Simulation summary

Calculations on CaNi2Si2 in #139 with DFT (r2SCAN) yield a colour parameter L* of 72, an a* coordinate in CIELAB color space of 5, a CIELAB b* of 7 and a chroma (C*_ab) of 8.
Calculations on CsMnS3Y in #63 with hybrid DFT (HSE06) yield a computed band-gap energy of 3.1 eV.
Calculations on Ba2KO6Pu in #14 with DFT (r2SCAN) yield a modulus of the Pu atomic spin moment with SO coupling of 1.07 Bohr magnetons and a net spin magnetic moment including spin–orbit interaction of 0.97 μB per formula unit.
With r2SCAN+rVV10, we obtain for Se5Te in #5 (temperature: 600 K) a third-order force as a percentage of the second-order force for classical thermal displacements of 28, a percentage contribution of four-phonon processes to the scattering of heat-carrying phonons of 16 and a percent of lattice heat conduction due to interband phonon tunneling of 17.